Simulation summary

AgZnPO4 (P2_1/c), N replacing O (N_O), 4e (0.48, 0.54, 0.72); r2SCAN with HSE06 band edges; unpaired electrons (charge 0) 1; unpaired electrons (charge -1) 0.00